Calculated properties

[Eliashberg theory (on r²SCAN's linear response, with PBEsol's spin-orbit correction)] Hf₄Zn₂O [C2/m]: r2SCAN electronic specific heat coefficient γ, including any spin-orbit correction = 18.58 mJ/(mol K²), anisotropic Eliashberg Tc with the r2SCAN functional (incl. SOC correction, if any) = 3.8 K, electron-phonon mass enhancement parameter λ = 0.71, superconducting T_c within the isotropic approximation to Eliashberg theory = 3.7 K, r2SCAN pairing gap variation over the Fermi surface, with spin-orbit correction if any = 29 %, clean-limit London penetration depth (r2SCAN, with any spin-orbit correction) = 66 nm
[r²SCAN] La₂Rh₄ZnGe₃ [P4̄m2]: electronic density of states at the Fermi level N(E_F) = 0.65 per eV per atom